Computed values

Q: What does DFT-r2SCAN give for HoVO4 [I41/amd]?
A: The heat of formation is -3.32 eV per atom.